compound, space group, functional, result
Li2MgCl4, Fd-3m, r2SCAN+rVV10, total magnetic moment per formula unit 0.00 μ_B
TiB₄, R-3m, r²SCAN, magnetic moment 0.00 μB/formula unit
Ti₂B, I4/mcm, r²SCAN, magnetic moment 0.00 μB per formula unit
Na2MgCl4, Pbam, r²SCAN, magnetic moment 0.00 μB per formula unit
Ta₆Ni₉Pt₂CuCd₂, P4mm, r²SCAN, net magnetisation 0.00 μB per formula unit
double perovskite Ca₂CrSbO₆, -, r2SCAN+U, net magnetic moment 3.0 μB/formula unit
Ti2FePdSb2, I-42d, r²SCAN, magnetic moment 0.00 μB per formula unit
Sc₃Zr₂TiCo₆, Cmmm, DFT-LDA, magnetic moment per formula unit 0.00 μB